Simulation summary

Crystal & Symmetry & Case & Method & Remark & Result \\
\hline
TiNbNi14 & P4/mmm & - & r²SCAN & - & ⟨V_Bader⟩(Ti) 8.8 Å^3; ⟨V_Bader⟩(Nb) 11.9 Å^3; ⟨V_Bader⟩(Ni) 11.3 Å^3 \\
W₃V₅O₂₀ & P1 & - & r2SCAN+U & - & Pugh's ductility index (B/G) 2.31; longitudinal acoustic velocity 6.02 km/s; transverse speed of sound 3.15 km/s; Debye sound velocity vD 3.53 km/s; Debye temperature 450 K; lower limit of lattice thermal conductivity 1.3 W m-1 K-1 \\
Y₇LuO₁₂ & I2₁2₁2₁ & p-type transport & r2SCAN+SOC & The holes are so heavy that they may hop rather than move in bands, which the calculation assumes & max. power factor/τ (T = 300 K) 3.5 ×10¹⁰ W/(m K² s); max. power factor/τ (T = 600 K) 3.7 ×10¹⁰ W/(m K² s); max. power factor/τ (T = 900 K) 4.2 ×10¹⁰ W/(m K² s) \\
AcMoB₂O₆ & R-3 & - & HSE06 & - & calculated band gap Eg 3.74 eV \\
polar orthorhombic hafnia-type hafnium oxide (210) covered by tantalum(110) & - & - & r2SCAN+rVV10 & this method failed a lab check: a work of adhesion's change between two substrates & separation work 1.88 J/m²; work of adhesion (lesser of the work of separation and twice the metal surface energy) 1.88 J/m²; Young–Dupré contact angle 110 ° \\
RuMg₂H₆ & Fm-3m & - & r2SCAN+rVV10 & - & ΔEf -0.41 eV per atom \\
LiB₁₃C₂ & Imma & Al on the C site & r2SCAN with HSE06 band edges & - & unpaired-spin count for q = +1 0.00; unpaired-spin count for q = 0 1; unpaired-spin count for q = -1 0.00 \\
ScGe₂SbSe₅ & P3m1 & - & rVV10 & - & mean atomic volume 26.0 Å³ per atom \\
LaHTe & P-6m2 & - & r²SCAN & - & ΔEf -1.49 eV per atom \\
In₄Pd₂IrBa & R-3m & - & r²SCAN & - & N(EF) with SOC 0.42 per eV per atom \\
CaSc5 & Cm & - & r²SCAN & - & elastic tensor component C46 1.4 GPa \\
HfSnO4 & Cmmm & at 6 GPa & PBEsol & - & lowest optical-branch frequency at the BZ center (negative for an imaginary mode) 92.18 cm-1; average lattice thermal conductivity at 300 K 31.34 W m-1 K-1; mean κ_lat of the monoisotopic crystal at T = 300 K 31.91 W m-1 K-1 \\
TiZr₂O₆ & P4₂/mnm & p-type transport & r2SCAN+SOC & - & Seebeck coefficient at 300 K and a carrier concentration of 1e+18 cm⁻³ 582 μV K⁻¹; Seebeck coefficient at 300 K and a carrier concentration of 1e+19 cm⁻³ 385 μV K⁻¹; Seebeck coefficient at 300 K and a carrier concentration of 1e+20 cm⁻³ 196 μV K⁻¹; Seebeck coefficient at 300 K and a carrier concentration of 1e+21 cm⁻³ 55 μV K⁻¹ \\
PdCa₆Sr₂ & Fm-3m & - & r²SCAN & - & ε″ (interband, 3 eV) 2.4; ε″ (interband, 5 eV) 2.2 \\
C15H12N6OPbS2 & P-1 & - & r2SCAN+rVV10 & - & band gap pressure coefficient 90.9 meV/GPa; calculated hydrostatic deformation potential of the gap (dE_g/dlnV) -1.12 eV; hydrostatic bulk modulus 12.3 GPa \\
InIr₂B₂ & Cmmm & - & r²SCAN & - & ΔEf 0.11 eV per atom \\
TiSn₂O₄ & P4₂/mbc & Ge on the Sn site, 1 in 8 & HSE06 & - & a 8.492 Å; lattice parameter c 5.897 Å; average nearest-neighbor distance at the 3-coordinate dopant site 1.946 Å; change in average atomic volume -1.418 % \\
M′-type samarium tantalate & - & CB electrons & HSE06 & - & Seebeck coefficient at 300 K and a carrier concentration of 1e+18 cm⁻³ -608 μV K⁻¹; Seebeck coefficient at 300 K and a carrier concentration of 1e+19 cm⁻³ -411 μV K⁻¹; Seebeck coefficient at 300 K and a carrier concentration of 1e+20 cm⁻³ -220 μV K⁻¹; Seebeck coefficient at 300 K and a carrier concentration of 1e+21 cm⁻³ -68 μV K⁻¹ \\
Be₃ZnTe₄ & I-42m & - & r²SCAN & - & shear elastic modulus 37 GPa; Young's modulus E 91 GPa \\
IrFe₄Zr & F-43m & - & r²SCAN & - & mean atomic volume 13.7 Å³ per atom \\
ordered Ga₀.₂₅Al₀.₇₅P & P3m1 & - & r²SCAN & without LO-TO splitting & maximum zone-center phonon frequency (no LO-TO splitting) 467 cm-1 \\
Bi₂Pd₄Ca₃ & C2/m & - & EV93 & - & N(E) within ~0.2 eV of EF 0.319 states/eV per atom \\
AuLi₆(100) surface & Cmcm & - & r²SCAN & - & WF 2.92 eV \\
CoLa₆Ge₂S₁₄ & P3 & - & HSE06 & - & calculated band gap Eg 2.80 eV \\
Zn₂Mg(001) surface & C2/c & 7.2 Å film & PBEsol & - & N(E) within ~0.2 eV of EF 0.315 states/eV per atom \\
Na3BP2 & P21/c & interstitial P & r2SCAN with HSE06 band edges & - & (0/1+) level relative to the valence band maximum 0.36 eV; (0/1+) level's depth below the conduction band minimum 2.25 eV; (1-/0) level relative to the valence band maximum 1.21 eV; (1-/0) level's depth below the conduction band minimum 1.40 eV \\
GaCuCo₂Sc₄ & R-3m & - & r²SCAN & - & number of electrons in occupied 3d states per Sc atom 1.9; occupied Sc 3d band center relative to the Fermi level -1.79 eV; number of electrons in occupied 3d states per Co atom 7.8; occupied Co 3d band center relative to the Fermi level -2.05 eV; number of electrons in occupied 3d states per Cu atom 9.7; occupied Cu 3d band center relative to the Fermi level -3.38 eV \\
GaPdRu₂Sc₄ & R-3m & Ag on the Ru site, 1 in 8 & r²SCAN & - & N(E) within ~0.4 eV of EF 0.490 states/eV per atom \\
Y2Ga3 & Cmcm & - & r²SCAN & - & shortest Ga–Ga distance 2.40 Å; Y–Ga nearest-neighbor distance 3.01 Å \\
Sc2Co & I4/mcm & - & r²SCAN & - & compression modulus 75 GPa \\
Ir₃Se₈ & R-3 & - & r²SCAN & metallic, and in good metals electrons carry most of the heat & electron thermal conductivity ke at 300 K (WF law) 4.3 W m-1 K-1; Pugh's ductility index (B/G) 1.53; longitudinal acoustic velocity 4.42 km/s; transverse speed of sound 2.61 km/s; Debye sound velocity vD 2.89 km/s; Debye temperature 318 K; lower limit of lattice thermal conductivity 0.73 W m-1 K-1 \\
K₂SiAsP & Ima2 & -2.4% uniaxial strain along [001] & BEEF-vdW & - & calculated band gap Eg 1.23 eV \\